{"formula": "C11H11N3O6S", "sg": "Cc", "xc": "r²SCAN+rVV10", "cell volume [Å³]": 1267, "number of formula units Z": 4, "volume per atom [Å³]": 9.900}
{"formula": "Rb2LaLuTe4", "sg": "P2/m", "xc": "vdW-DF-cx", "unit cell volume (8 atoms) [Å³]": 299.7}
{"formula": "CdHgTe2", "sg": "P3m1", "xc": "r2SCAN", "unit-cell volume [Å³]": 141.8, "number of formula units Z": 1, "volume per atom [Å³]": 35.45}
{"formula": "In4GaPAs4", "sg": "Imm2", "xc": "r²SCAN+SOC", "unit-cell volume (20 atoms) [Å³]": 534.0}
{"formula": "Ti6CN5", "sg": "C2/m", "xc": "PBEsol", "cell volume V (Z = 2) [Å³]": 225.4}
{"formula": "Cu2HfS2Se", "sg": "C2/m", "xc": "HSE06", "volume of the unit cell [Å³]": 487.0, "number of formula units Z": 4}
{"formula": "HfMo2TiO8", "sg": "P2/m", "xc": "SevenNet-0 (machine-learned potential)", "unit cell volume [Å³]": 143.1, "number of formula units Z": 1, "volume per atom [Å³]": 11.93}
{"formula": "Ba2SrY3Ag3In3", "sg": "Imm2", "xc": "SevenNet-0 (machine-learned potential)", "conventional cell volume (24 atoms) [Å³]": 731.5}
{"formula": "MgPtNiIn", "sg": "F-43m", "xc": "TM", "volume of the unit cell [Å³]": 246.5, "number of formula units Z": 4}
{"formula": "Y3Ru2Zn", "sg": "P4/mmm", "xc": "r2SCAN", "unit cell volume [Å³]": 124.0, "number of atoms in the cell": 6}
{"formula": "Ca2CuF8", "sg": "C2/m", "xc": "r2SCAN", "unit-cell volume (22 atoms) [Å³]": 284.1}
{"formula": "La3YO6", "sg": "R-3", "xc": "r2SCAN", "unit-cell volume (hexagonal axes) [Å³]": 1051, "number of atoms in the cell": 60}